Simulation summary

crystal & symmetry & system & functional & magnetic moment per atom [μ_B/atom] \\
\hline
Mo₄Mg₁₅O₂₁ & C2/m & - & r2SCAN+U & 0.0 \\
AgFe2Mo3O12 & P-1 & - & r2SCAN+U & 0.0 \\
SrLuNiH5 & P21/m & - & r2SCAN meta-GGA & 0.0 \\
Cu₃Ag₂ & - & (101) surface slab, about 8 Å thick, with Ti for the outermost Ag & vdW-DF-cx & 0.1 \\
MgHgSe2 & Pmn21 & - & r2SCAN+rVV10 & 0.0 \\
Au₄Ag₃Pd₅ & P-4m2 & - & r2SCAN meta-GGA & 0.0 \\
CrNaCs₂F₆ & Fm-3m & - & HLE17 & 0.3 \\
MnLiP & P4/nmm & - & r2SCAN meta-GGA & 0.0 \\